Simulation summary

When LaOsSi₃ (space group #107) is calculated with WC, the unit-cell volume (Z = 2) is 180.9 Å³.